Calculated properties

TiPdGe (space group P-6m2) | PBEsol+DMFT | largest persistent d-electron local moment in the paramagnet 0.247 Bohr magnetons | maximum equal-time d-shell moment 1.657 Bohr magnetons | mass enhancement m*/m 1.237